DFT results

formula, space group, theory, remark, result
Sr3BN3, P4/mmm, r2SCAN+rVV10, -, cell volume (7 atoms) 121.3 Å³
Ti3Br2Cl4, "P1, triclinic", rev-vdW-DF2, doubtful: it relaxed to a cell whose proportions differ from the given one's by over 8%, cell volume (9 atoms) 182.5 Å³
NaBiSn2O6, "Cmm2, orthorhombic", DFT (PBEsol), -, cell volume (Z = 2) 267.6 Å³
TiPtSiGe, "Pmn2_1, orthorhombic", DFT (PBE), -, cell volume (8 atoms) 129.2 Å³
PuOF, "P4/nmm, tetragonal", SevenNet-l3i5 (machine-learned potential), -, cell volume 90.41 Å³; number of atoms in the cell 6
SmTbMn2O6, "Pmn2_1, orthorhombic", r2SCAN+U+rVV10, -, cell volume 230.2 Å³; number of atoms in the cell 20; volume per atom 11.51 Å³
Fe3Al2Si4, "Cmcm, orthorhombic", BLYP, -, cell volume (36 atoms) 468.4 Å³
Rb2KNaPt2C4, "Cm, monoclinic", AM05, -, cell volume (20 atoms) 485.8 Å³
Na3PaO4, "Fmmm, orthorhombic", DFT (r2SCAN), -, cell volume (Z = 8) 865.3 Å³
TaCoNiTi, "F-43m, cubic", DFT (PBEsol), -, cell volume 215.4 Å³; number of atoms in the cell 16; volume per atom 13.46 Å³
U2AmO6, P2, r2SCAN+U, -, cell volume (18 atoms) 243.2 Å³
Sr7CoMn4Sb4O24, "P1, triclinic", hybrid DFT (HSE06), -, cell volume 493.6 Å³; number of formula units Z 1
ReFe2Si3, "Cmmm, orthorhombic", DFT (PBEsol), -, cell volume 168.6 Å³; number of atoms in the cell 12
MgZnO2, "P4/mmm, tetragonal", DFT (PBEsol), -, cell volume 38.35 Å³; number of atoms in the cell 4; volume per atom 9.586 Å³
Ag2In2TeSe3, "C2, monoclinic", SevenNet-0 (machine-learned potential), -, cell volume 489.0 Å³; number of formula units Z 2; volume per atom 30.56 Å³
VO2, "Imma, orthorhombic", r2SCAN+U, -, cell volume (24 atoms) 568.3 Å³
CaPdSn2, "Pnma, orthorhombic", PET-OMAD-S (machine-learned potential), -, cell volume (16 atoms) 363.5 Å³
TiTaO4, "P-4m2, tetragonal", DFT (PBE), -, cell volume 63.16 Å³; number of atoms in the cell 6; volume per atom 10.53 Å³
C23H32O6, "P1, triclinic", r2SCAN+rVV10, -, cell volume 481.3 Å³; number of formula units Z 1; volume per atom 7.890 Å³
Fe7Pt, "Pmmm, orthorhombic", DFT (r2SCAN), -, cell volume 98.88 Å³; number of atoms in the cell 8; volume per atom 12.36 Å³
FePt, R-3m, SCAN, -, "cell volume (hexagonal axes, 6 atoms) 81.03 Å³; volume per atom 13.51 Å³"
SnGe7SSe5Te2, Pm, optB88-vdW, -, cell volume 428.5 Å³; number of formula units Z 1
In2GaAl3P6, "Cm, monoclinic", DFT (PBE), -, cell volume (24 atoms) 541.4 Å³; volume per atom 22.56 Å³
α-quartz GeO2, P3221, DFT (r2SCAN), -, cell volume (9 atoms) 122.3 Å³